{"compound": "AuGaAl", "space_group": "F-43m", "method": "GGA-PBE", "cell volume V [Å³]": 227.6, "number of formula units Z": 4}
{"compound": "MgB4O6F2", "space_group": "P41212", "method": "r2SCAN+rVV10", "cell volume V [Å³]": 447.7, "number of atoms in the cell": 52}
{"compound": "MnHfO3", "space_group": "Pnma", "method": "PBE+U", "volume of the conventional unit cell (Z = 4) [Å³]": 239.4, "volume per atom [Å³]": 11.97}
{"compound": "AuZn3", "space_group": "Pm-3m", "method": "r2SCAN+rVV10", "cell volume [Å³]": 58.37, "number of atoms in the cell": 4, "volume per atom [Å³]": 14.59}
{"compound": "ScLiTe2", "space_group": "R3m", "method": "GGA-PBEsol", "unit-cell volume (hexagonal axes, Z = 3) [Å³]": 332.4}
{"compound": "Cu3Ga", "space_group": "Pmmn", "method": "r²SCAN", "cell volume [Å³]": 97.04, "number of formula units Z": 2, "volume per atom [Å³]": 12.13}
{"compound": "Ag2AuTlTiS4", "space_group": "P-42m", "method": "TPSS", "unit cell volume [Å³]": 234.9, "number of formula units Z": 1}
{"compound": "Li2PdGa", "space_group": "F-43m", "method": "HISS", "unit cell volume (16 atoms) [Å³]": 222.8, "volume per atom [Å³]": 13.92}
{"compound": "VMoS3Se", "space_group": "P1", "method": "r2SCAN+D3(BJ)", "unit cell volume (Z = 1) [Å³]": 107.8}
{"compound": "TaW2", "space_group": "P63/mmc", "method": "HSE", "volume of the conventional unit cell [Å³]": 207.1, "number of atoms in the cell": 12}
{"compound": "Cs2ThCl6", "space_group": "Fm-3m", "method": "GGA-PBE", "unit cell volume [Å³]": 1372, "number of formula units Z": 4, "volume per atom [Å³]": 38.12}
{"compound": "ScCoBN", "space_group": "P4/nmm", "method": "r²SCAN", "volume of the conventional unit cell [Å³]": 79.36, "number of formula units Z": 2}
{"compound": "InGa3As4", "space_group": "Pmn21", "method": "r²SCAN", "volume of the unit cell [Å³]": 385.1, "number of atoms in the cell": 16, "volume per atom [Å³]": 24.07}
{"compound": "NaCl-type GaN", "method": "revPBE", "conventional cell volume (Z = 4) [Å³]": 78.93}
{"compound": "Ti2GaAl", "space_group": "Fm-3m", "method": "GGA-PBEsol", "unit cell volume [Å³]": 247.9, "number of atoms in the cell": 16}
{"compound": "CsLiF2", "space_group": "C2/c", "method": "r²SCAN", "volume of the unit cell [Å³]": 568.3, "number of formula units Z": 8}
{"compound": "CoNbF7", "space_group": "P21/m", "method": "PBE+U", "volume of the conventional unit cell (18 atoms) [Å³]": 269.3}
{"compound": "Sb2ScAlO6", "space_group": "Pmm2", "method": "rev-vdW-DF2", "cell volume V [Å³]": 127.7, "number of formula units Z": 1}
{"compound": "Cd4SiS6", "space_group": "Cc", "method": "SevenNet-0 (machine-learned potential)", "unit-cell volume (Z = 4) [Å³]": 1067}
{"compound": "PbF2", "space_group": "Fm-3m", "method": "r²SCAN", "volume of the conventional unit cell [Å³]": 207.6, "number of atoms in the cell": 12, "volume per atom [Å³]": 17.30}
{"compound": "ZnSn3O4", "space_group": "P4mm", "method": "rVV10", "cell volume V (Z = 1) [Å³]": 145.0}
{"compound": "Zr2CN", "space_group": "R-3m", "method": "PET-MAD-S 1.6 (machine-learned potential)", "unit-cell volume (hexagonal axes) [Å³]": 151.1, "number of atoms in the cell": 12, "volume per atom [Å³]": 12.59}
{"compound": "AlSc4InN6", "space_group": "P3m1", "method": "PET-OMAD-S (machine-learned potential)", "unit cell volume (Z = 1) [Å³]": 130.8}
{"compound": "KCuGaBO4", "space_group": "I-4", "method": "r²SCAN", "unit cell volume (Z = 2) [Å³]": 172.1, "volume per atom [Å³]": 10.76}
{"compound": "MgCuSb", "space_group": "Pnma", "method": "r²SCAN", "unit-cell volume (Z = 4) [Å³]": 234.2}
{"compound": "SrRhAs", "space_group": "P63/mmc", "method": "r²SCAN", "unit cell volume (6 atoms) [Å³]": 138.8, "volume per atom [Å³]": 23.13}
{"compound": "2H-AlN", "method": "PET-MAD-S 1.6 (machine-learned potential)", "unit cell volume (Z = 2) [Å³]": 41.61}
{"compound": "Ir3Pt", "space_group": "R-3m", "method": "vdW-DF3-opt2", "volume of the conventional unit cell (hexagonal axes) [Å³]": 349.7, "number of formula units Z": 6}
{"compound": "ScRh2Sn", "space_group": "I4/mmm", "method": "r²SCAN", "unit cell volume [Å³]": 131.1, "number of atoms in the cell": 8, "volume per atom [Å³]": 16.39}
{"compound": "AgSbSSe", "space_group": "R3m", "method": "LDA", "volume of the conventional unit cell (hexagonal axes) [Å³]": 312.7, "number of atoms in the cell": 12, "volume per atom [Å³]": 26.05}
{"compound": "Fe4Pt3Ni2", "space_group": "C2/m", "method": "GGA-PBEsol", "cell volume V (Z = 2) [Å³]": 225.6}
{"compound": "NbSCl3", "space_group": "P2/c", "method": "r2SCAN+rVV10", "volume of the conventional unit cell [Å³]": 484.2, "number of atoms in the cell": 20}